Calculated properties

r²SCAN+rVV10 and r²SCAN gives orthorhombic trithallium lead pentabromide (remark: signs depend on the cell's orientation) an e14 coefficient of 0.00 C/m2, an e25 coefficient of 0.08 C/m2 and an e36 coefficient of -0.01 C/m2.

r²SCAN+rVV10 and r²SCAN gives AgP3Se6 (space group C2) (remark: signs depend on the cell's orientation) an e14 coefficient of -0.58 C/m2, an e16 coefficient of 0.91 C/m2, an e21 coefficient of -0.01 C/m2, an e22 coefficient of -2.28 C/m2, an e23 coefficient of -0.12 C/m2 and an e25 coefficient of -0.21 C/m2.

r²SCAN predicts that Cu2MgIn2S5 (space group Cm) (remark: signs depend on the cell's orientation) has an e11 coefficient of -0.18 C/m2, an e12 coefficient of 0.03 C/m2, an e13 coefficient of 0.12 C/m2, an e15 coefficient of 0.23 C/m2, an e24 coefficient of -0.32 C/m2 and an e26 coefficient of 0.06 C/m2.

r²SCAN predicts that BaAlSi$_{5}$O$_{2}$N$_{7}$ (space group P1) (remark: signs depend on the cell's orientation) has an e31 coefficient of -0.14 C/m2, an e32 coefficient of 0.10 C/m2, an e33 coefficient of -0.28 C/m2, an e34 coefficient of 0.07 C/m2, an e35 coefficient of 0.17 C/m2 and an e36 coefficient of -0.33 C/m2.

r²SCAN predicts that Zn$_{4}$TeSe$_{2}$S (space group I-42m) (remark: signs depend on the cell's orientation) has an e14 coefficient of -0.01 C/m2 and an e36 coefficient of -0.02 C/m2.

r²SCAN gives triclinic hilgardite (Ca$_{2}$B$_{5}$O$_{9}$Cl·H$_{2}$O) (space group P1) (remark: signs depend on the cell's orientation) an e31 coefficient of 0.09 C/m2, an e32 coefficient of 0.01 C/m2, an e33 coefficient of -0.82 C/m2, an e34 coefficient of -0.15 C/m2, an e35 coefficient of 0.04 C/m2 and an e36 coefficient of 0.10 C/m2.

r²SCAN predicts that melilite-type Er$_{2}$Be$_{2}$GeO$_{7}$ (remark: signs depend on the cell's orientation) has an e14 coefficient of 0.29 C/m2 and an e36 coefficient of 0.20 C/m2.

r²SCAN+rVV10 and r²SCAN gives AgGaTeSe (space group I212121) (remark: signs depend on the cell's orientation) an e14 coefficient of 0.19 C/m2, an e25 coefficient of 0.30 C/m2 and an e36 coefficient of -0.01 C/m2.

r²SCAN+rVV10 and r²SCAN predicts that SnO (space group Pmn21) (remark: signs depend on the cell's orientation) has an e15 coefficient of -0.06 C/m2, an e24 coefficient of 0.25 C/m2, an e31 coefficient of -0.30 C/m2, an e32 coefficient of 0.17 C/m2 and an e33 coefficient of -0.73 C/m2.

r²SCAN predicts that zirconium tungstate (ZrW$_{2}$O$_{8}$) (space group Pmn2$_{1}$) (remark: signs depend on the cell's orientation) has an e15 coefficient of 0.40 C/m2, an e24 coefficient of 0.12 C/m2, an e31 coefficient of 0.45 C/m2, an e32 coefficient of 0.15 C/m2 and an e33 coefficient of 0.43 C/m2.

r²SCAN predicts that Zr3Ni4Sb2As2 (space group I-42m) (remark: signs depend on the cell's orientation) has an e14 coefficient of 0.08 C/m2 and an e36 coefficient of 0.16 C/m2.

r²SCAN+rVV10 and r²SCAN gives aluminium monotelluride (AlTe) (space group R3m) (remark: signs depend on the cell's orientation) an e15 coefficient of 0.02 C/m2, an e22 coefficient of -0.10 C/m2, an e31 coefficient of 0.00 C/m2 and an e33 coefficient of 0.02 C/m2.